First-principles data

Q: What does r2SCAN+rVV10 with HSE06 band edges give for a tetragonal YSi2 (001) contact on perovskite PrScO3 (101) (remark: this method failed a lab check: a barrier's change between two metals on one substrate; 4f levels left out)?
A: The Schottky barrier Φn is 2.31 eV and the Schottky barrier Φp is 3.76 eV.

Q: What does r2SCAN+rVV10 with HSE06 band edges give for a tetragonal NbAs (001) contact on orthorhombic Si2CN4 (100) (remark: this method failed a lab check: a barrier's change between two metals on one substrate)?
A: The Schottky barrier Φn is 2.99 eV and the Schottky barrier Φp is 2.78 eV.

Task: estimate the r2SCAN+rVV10 with HSE06 band edges result for Li(110) on Si3N4(10−10) (β-silicon nitride structure).
Answer: Schottky barrier Φn 3.43 eV

Q: What does r2SCAN+rVV10 with HSE06 band edges give for P4/mmm TiAl(101) on P-3m1 SrMg2As2(0001), fit 3 (remark: this method failed a lab check: a barrier's change between two metals on one substrate)?
A: The Schottky barrier Φn is 0.504 eV and the Schottky barrier Φp is 1.35 eV.

Task: estimate the r2SCAN+rVV10 with HSE06 band edges result for a cubic CoSi (110) contact on c-BN (110) (remark: this method failed a lab check: a barrier's change between two metals on one substrate).
Answer: Schottky barrier Φn 2.63 eV and Schottky barrier Φp 3.16 eV

Task: estimate the r2SCAN with HSE06 band edges result for LaRh3 on GaN (0001) (remark: this method failed its lab check).
Answer: Schottky barrier Φn 0.76 eV and Schottky barrier Φp 2.40 eV

Q: What does r2SCAN+rVV10 with HSE06 band edges give for Pm-3m FeNi3(111) on Fddd RuGa2(010) (remark: this method failed a lab check: a barrier's change between two metals on one substrate)?
A: The Schottky barrier Φn is 0.82 eV and the Schottky barrier Φp is -0.23 eV.

Q: What does r2SCAN+rVV10 with HSE06 band edges give for a hexagonal NiSb (10-11) contact on trigonal SrZn2As2 (0001) (remark: this method failed a lab check: a barrier's change between two metals on one substrate)?
A: The Schottky barrier Φn is 0.81 eV and the Schottky barrier Φp is 0.28 eV.

Task: estimate the r2SCAN+rVV10 with HSE06 band edges result for an orthorhombic Fe3C (010) contact on SiC (110) [F-43m], lattice match 2 (remark: this method failed a lab check: a barrier's change between two metals on one substrate).
Answer: Schottky barrier Φn 0.672 eV and Schottky barrier Φp 1.55 eV

Q: What does r2SCAN+rVV10 with HSE06 band edges give for Fm-3m LaH2(111) on R-3m KTbS2(0001) (remark: this method failed a lab check: a barrier's change between two metals on one substrate; 4f levels left out)?
A: The Schottky barrier Φn is 1.56 eV and the Schottky barrier Φp is 1.58 eV.

Q: What does r2SCAN+rVV10 with HSE06 band edges give for R-3c LaCuO3(10-14) on Pm-3m SrTiO3(110) (remark: this method failed a lab check: a barrier's change between two metals on one substrate)?
A: The Schottky barrier Φn is 1.86 eV and the Schottky barrier Φp is 1.47 eV.

Q: What does r2SCAN with HSE06 band edges give for V3Pd on H-terminated diamond (110) (remark: this method failed its lab check)?
A: The Schottky barrier Φn is 4.81 eV and the Schottky barrier Φp is 0.48 eV.

Task: estimate the r2SCAN+rVV10 with HSE06 band edges result for a Pd (111) coating on Li2O (110) (antifluorite type).
Answer: Schottky barrier Φn 4.15 eV

Task: estimate the r2SCAN with hybrid band edges result for the Ba0.5Si0.5O0.91N0.39/GaN interface (remark: a learned potential made the glass; this method failed a lab check: barrier for electrons).
Answer: electron barrier from GaN into Ba0.5Si0.5O0.91N0.39 1.686 eV

Q: What does r2SCAN+rVV10 with HSE06 band edges give for a fcc Pd (110) contact on cubic Dy2O3 (110) (remark: this method failed a lab check: a barrier's change between two metals on one substrate; 4f levels left out)?
A: The Schottky barrier Φn is 2.51 eV and the Schottky barrier Φp is 2.98 eV.

Task: estimate the r2SCAN with HSE06 band edges result for RuZn3 on Si (001) (remark: this method failed its lab check).
Answer: Schottky barrier Φn 0.36 eV and Schottky barrier Φp 0.76 eV

Task: estimate the r2SCAN+rVV10 with HSE06 band edges result for SnO monolayer/RhTe2 (remark: this method failed a lab check: a barrier's change between two contacts, against spectra).
Answer: Schottky barrier Φn 2.205 eV and Schottky barrier Φp 1.784 eV

Task: estimate the r2SCAN with HSE06 band edges result for MgIn on 3C-SiC (001) (remark: this method failed its lab check).
Answer: Schottky barrier Φn 0.27 eV and Schottky barrier Φp 1.95 eV

Task: estimate the r2SCAN with HSE06 band edges result for NiSi2 on CdTe (001) (remark: this method failed a lab check: a barrier's change between two contacts on one III–V crystal; this method failed a lab check: a barrier's change between two nitrides or other such compounds on Si or Ge).
Answer: Schottky barrier Φn 0.55 eV and Schottky barrier Φp 0.69 eV

Task: estimate the r2SCAN+rVV10 with HSE06 band edges result for phosphorene monolayer/Pt (111) (remark: this method failed a lab check: a barrier's change between two contacts, against spectra).
Answer: Schottky barrier Φn 0.388 eV and Schottky barrier Φp 1.129 eV

Task: estimate the r2SCAN+rVV10 with HSE06 band edges result for I4/mmm WSi2(101) on Fd-3m La2Zr2O7(110) (remark: this method failed a lab check: a barrier's change between two metals on one substrate).
Answer: Schottky barrier Φn 1.75 eV and Schottky barrier Φp 3.79 eV

Task: estimate the r2SCAN+rVV10 with HSE06 band edges result for a bcc W (110) contact on orthorhombic SrBi2Ta2O9 (100) (remark: this method failed a lab check: a barrier's change between two metals on one substrate).
Answer: Schottky barrier Φn 0.975 eV and Schottky barrier Φp 2.76 eV

Task: estimate the r2SCAN with HSE06 band edges result for Nb3Pt on diamond (001) (remark: this method failed its lab check).
Answer: Schottky barrier Φn 3.78 eV and Schottky barrier Φp 1.51 eV

Task: estimate the r2SCAN+rVV10 with HSE06 band edges result for a cubic LaMg (100) contact on zircon-type ZrSiO4 (110) (remark: this method failed a lab check: a barrier's change between two metals on one substrate).
Answer: Schottky barrier Φn 1.16 eV and Schottky barrier Φp 5.33 eV

Q: What does r2SCAN+rVV10 with HSE06 band edges give for Pm-3m PrHg(100) on I-4 ZnIn2Se4(100) (remark: this method failed a lab check: a barrier's change between two metals on one substrate; 4f levels left out)?
A: The Schottky barrier Φn is 0.08 eV and the Schottky barrier Φp is 1.73 eV.

Q: What does r2SCAN with HSE06 band edges give for Ru on 3C-SiC (001) (remark: this method failed its lab check)?
A: The Schottky barrier Φn is 0.59 eV and the Schottky barrier Φp is 1.63 eV.

Q: What does r2SCAN+rVV10 with HSE06 band edges give for a cubic ZrN (100) contact on monoclinic HfZrO4 (001) [ferroelectric hafnia (100)] (remark: this method failed a lab check: a barrier's change between two metals on one substrate)?
A: The Schottky barrier Φn is 1.17 eV and the Schottky barrier Φp is 4.55 eV.

Q: What does HSE06 give for Pt_W at the WSi2(110)/Si(001) interface (at a coverage of 1.12 × 10¹⁴ atoms cm⁻²) (remark: another sort of site lies lower; an idealized interface; the same calculation in r2SCAN failed its lab check)?
A: The electron barrier height is 0.82 eV and the hole barrier height is 0.33 eV.

Q: What does r2SCAN+rVV10 with HSE06 band edges give for a Ni (001) coating on LiYF4 (112) (scheelite type)?
A: The Schottky barrier Φn is 4.04 eV.

Task: estimate the r2SCAN+rVV10 with HSE06 band edges result for a fcc Al (110) contact on orthorhombic Bi2TeO5 (100), lattice match 2 (remark: this method failed a lab check: a barrier's change between two metals on one substrate).
Answer: Schottky barrier Φn 0.383 eV and Schottky barrier Φp 2.70 eV

Q: What does r2SCAN with HSE06 band edges give for ErPt3 on 4H-SiC (000-1) (remark: this method failed its lab check; 4f levels left out)?
A: The Schottky barrier Φn is 1.16 eV and the Schottky barrier Φp is 1.97 eV.

Q: What does r2SCAN+rVV10 with HSE06 band edges give for a rhombohedral Bi4Se3 (0001) contact on monoclinic ScAl3N4 (010) [wurtzite (11-20)] (remark: this method failed a lab check: a barrier's change between two metals on one substrate)?
A: The Schottky barrier Φn is 3.57 eV and the Schottky barrier Φp is 1.47 eV.